First-principles data

| Compound | Space group | Case | experiment | Theory | Remark | Enthalpy of formation [eV/atom] |
|---|---|---|---|---|---|---|
| Sc(CN2)Br | Pmma | - | - | r2SCAN meta-GGA | - | -1.09 |
| K3Ta3O6(BO3)2 | P-62m | - | - | r²SCAN+rVV10 | - | -2.90 |
| TmLuF6 | P-6 | - | - | r2SCAN meta-GGA | - | -4.45 |
| GaVO4 | I-4 | - | - | r2SCAN meta-GGA | - | -2.29 |
| Th(PO4)F | P2_1/m | - | - | r2SCAN meta-GGA | - | -3.42 |
| Nb3Mo3Rh2 | R32 | - | - | DFT (PBE) | - | -0.16 |
| Mn4FeCo7Si4 | Pmm2 | - | - | r2SCAN meta-GGA | - | -0.44 |
| Na2PbHfSi2O8 | P-3m1 | - | - | HSE06 hybrid DFT | - | -2.57 |
| PbZnSeTe | R3m | - | - | r2SCAN meta-GGA | - | -0.49 |
| KMgAlF6 | P4/nmm | - | - | r2SCAN meta-GGA | - | -3.64 |
| Bi2Pt2O7 | Fd-3m | - | - | r²SCAN+rVV10 | - | -1.03 |
| K3CoO3Br | P6_3/m | - | - | r²SCAN+U | - | -1.52 |
| TiNiGe half-Heusler | - | - | - | DFT (PBEsol) | - | -0.74 |
| Sr2FeH6 | Fm-3m | - | - | r2SCAN meta-GGA | - | -0.58 |
| InThTe | P4/nmm | - | - | r2SCAN meta-GGA | - | -0.96 |
| CoFe2Se4 | Pban | - | - | r2SCAN meta-GGA | - | -0.34 |
| LaCu3Si2 | P6/mmm | - | - | DFT (PBE) | - | -0.29 |
| LiZnP | P4/nmm | - | - | r2SCAN meta-GGA | - | -0.60 |
| Li3MgZn2Sb3 | Imm2 | - | - | rev-vdW-DF2 | - | -0.43 |
| Ti2ZrC3 | I4/mmm | - | - | DFT (PBE) | doubtful: it includes the strain energy of another functional's geometry | -0.82 |
| Li3PS4 | Pnma | - | - | r2SCAN meta-GGA | - | -1.06 |
| AgPtF6 | P-1 | - | - | r²SCAN+rVV10 | - | -1.49 |
| GeO2 | R3 | - | GeO2 (phase not stated): formation enthalpy = -551 kJ/mol (298 K) | r²SCAN+rVV10 | - | -1.73 |
| Cs2Li2TiO4 | P-1 | - | - | r2SCAN meta-GGA | - | -2.43 |
| Ni2AgSn | Fm-3m | - | - | PET-OMat-S (machine-learned potential) | - | -0.05 |
| CsBaCo2O6 | P4/nmm | - | - | r2SCAN meta-GGA | - | -1.28 |
| NaTl2IrF6 | Fm-3m | - | - | r2SCAN meta-GGA | - | -2.08 |
| NaSrAu4 | P6/mmm | - | - | DFT (PBEsol) | - | -0.41 |
| Ga5As2PS3 | Pmm2 | - | - | r2SCAN meta-GGA | - | -0.61 |
| LiPd2B | Amm2 | - | - | r2SCAN meta-GGA | - | -0.21 |
| brannerite-type MgV2O6 | C2/m | - | formation enthalpy = -2208.3 kJ/mol (298 K) | r2SCAN meta-GGA | - | -2.66 |
| LuCrB4 | Cmmm | no spin | - | r2SCAN meta-GGA | - | -0.69 |